Simulation summary

- Tl2TeO2F4 in C2/m: r2SCAN+rVV10 shifted to the HSE06 gap 589 nm refractive index for polarization 37° off the c-axis 1.87, refractive index n along [010] at λ = 589 nm 1.96, refractive index at 589 nm for light polarized at 40° to a 1.99
- Na2SrIrO4 in I-4m2: r2SCAN meta-GGA formation enthalpy -1.77 eV/atom